Computed values

| Crystal | Space group | Theory | Result |
|---|---|---|---|
| C₁₄H₁₅NO₂S | P1̄ | r2SCAN+rVV10 | ΔE_hull 182 meV atom⁻¹; cohesive energy 4.89 eV per atom; density 1.41 g cm⁻³ |
| NaCrU₂O₈ | Cmmm | r2SCAN+U | ΔE_hull 71 meV atom⁻¹; density 7.32 g cm⁻³ |
| MnC₁₀O₂N₈H₈ | P1̄ | r2SCAN+rVV10 | ΔE_hull 371 meV atom⁻¹; cohesive energy 4.96 eV per atom; density 1.76 g cm⁻³ |
| BaInF₅ | Immm | r²SCAN | ΔE_hull 81 meV atom⁻¹; cohesive energy 4.63 eV per atom; density 4.09 g cm⁻³ |
| Li₂CaUCl₈ | P1̄ | r2SCAN+U | ΔE_hull 29 meV atom⁻¹; density 2.87 g cm⁻³ |
| CaMgPuO₆ | P3̄1c | r²SCAN | ΔE_hull 163 meV atom⁻¹; cohesive energy 5.17 eV per atom; density 5.54 g cm⁻³; SOC-corrected formation energy -2.580 eV per atom |
| GdMnCl6 | C2 | r2SCAN+U+rVV10 | ΔE_hull 59 meV atom⁻¹; density 3.34 g cm⁻³ |
| TlBi₃O₄Cl₂ | Amm2 | r2SCAN+rVV10 | ΔE_hull 0.0 meV atom⁻¹; cohesive energy 3.78 eV per atom; density 8.21 g cm⁻³; SOC-corrected formation energy -1.234 eV per atom |
| C18H20O | P-1 | r2SCAN+rVV10 | ΔE_hull 147 meV atom⁻¹; cohesive energy 4.91 eV per atom; density 1.25 g cm⁻³ |
| Ti₂ON₂ | P1 | r²SCAN | ΔE_hull 63 meV atom⁻¹; cohesive energy 6.49 eV per atom; density 4.43 g cm⁻³ |
| InSCl | P21/c | r2SCAN+rVV10 | ΔE_hull 0.0 meV atom⁻¹; cohesive energy 3.43 eV per atom; density 4.12 g cm⁻³ |
| Ca₃MnO₄ | C2/m | r2SCAN+U | ΔE_hull 20 meV atom⁻¹; density 3.81 g cm⁻³ |